DFT results

* Sr₂SnBiP (P2₁/m, No. 11), holes: HSE06 + spin-orbit coupling highest power factor over relaxation time (with a coefficient of at least 100 microvolt per K, 300 K) 4.4 ×10¹⁰ W/(m K² s)
* barium thiosilicate (P2₁/m, No. 11), holes: HSE06 + spin-orbit coupling highest power factor over relaxation time (300 K) 16 ×10¹⁰ W/(m K² s), highest power factor over relaxation time (600 K) 29 ×10¹⁰ W/(m K² s), highest power factor over relaxation time (900 K) 39 ×10¹⁰ W/(m K² s)
* C₆H₄Ag₂N₄ (P2₁/c, No. 14), mobile electrons: HSE06 + spin-orbit coupling highest power factor over relaxation time (300 K) 6.9 ×10¹⁰ W/(m K² s), highest power factor over relaxation time (600 K) 13 ×10¹⁰ W/(m K² s), highest power factor over relaxation time (900 K) 18 ×10¹⁰ W/(m K² s)
* Sr₂ZnP₂ (Cmc2₁, No. 36), holes: r2SCAN + spin-orbit coupling highest power factor over relaxation time (300 K) 5.2 ×10¹⁰ W/(m K² s), highest power factor over relaxation time (600 K) 17 ×10¹⁰ W/(m K² s), highest power factor over relaxation time (900 K) 29 ×10¹⁰ W/(m K² s)
* RbY(SeO₃)Cl₂ (P1̄, No. 2), holes: HSE06 + spin-orbit coupling (remark: The holes are so heavy that they may hop rather than move in bands, which the calculation assumes) highest power factor over relaxation time (300 K) 5.5 ×10¹⁰ W/(m K² s), highest power factor over relaxation time (600 K) 7.3 ×10¹⁰ W/(m K² s), highest power factor over relaxation time (900 K) 8.0 ×10¹⁰ W/(m K² s)
* CuNiSbS3 (P212121), holes: HSE06 + spin-orbit coupling highest power factor over relaxation time (with a coefficient of at least 100 microvolt per K, 300 K) 14 ×10¹⁰ W/(m K² s)
* AgAl₅Te₈ (P4̄2m, No. 111), mobile electrons: r2SCAN + spin-orbit coupling highest power factor over relaxation time (with a coefficient of at least 100 microvolt per K, 300 K) 13 ×10¹⁰ W/(m K² s)
* Cd₃BeS₄ (I4̄2m, No. 121), mobile electrons: HSE06 + spin-orbit coupling highest power factor over relaxation time (300 K) 1.9 ×10¹⁰ W/(m K² s), highest power factor over relaxation time (600 K) 5.1 ×10¹⁰ W/(m K² s), highest power factor over relaxation time (900 K) 9.1 ×10¹⁰ W/(m K² s)